Calculated properties

| compound | symmetry | system | theory | result |
|---|---|---|---|---|
| Pd₄LaBaGe₂Si₂ | P4/mmm | (112) facet | r²SCAN | work function φ 3.65 eV |
| Cu2HgGeSe2S2 | C2 | - | r²SCAN | Ge quadrupolar coupling magnitude 4.53 MHz; highest pure quadrupole resonance frequency of germanium 0.754 MHz; EFG Vzz (Se) 25.9 ×10²¹ V/m²; EFG asymmetry parameter η at the Se site 0.57; EFG Vzz (S) 11.0 ×10²¹ V/m²; EFG asymmetry parameter η at the S site 0.50 |
| C₁₀H₈O₆Zn | C2/c | - | r2SCAN+rVV10 | EFG Vzz (Zn) 4.01 ×10²¹ V/m²; EFG asymmetry parameter η at the Zn site 0.64; Zn quadrupolar coupling magnitude 11.8 MHz; highest pure quadrupole resonance frequency of zinc 3.32 MHz |
| 2H-TaLiS₂ | P6₃/mmc | - | r²SCAN | elastic shear modulus 65 GPa; modulus of elasticity in tension 158 GPa |